{"formula": "CaCu₃Tc₄O₁₂", "sg": "Im3̄, #204", "xc": "r2SCAN+U", "volume of the unit cell (Z = 2) [Å³]": 421.6}
{"formula": "Mn₅Ga₃", "sg": "P6₃/mcm, #193", "xc": "PBE", "volume of the unit cell [Å³]": 223.3, "number of atoms in the cell": 16}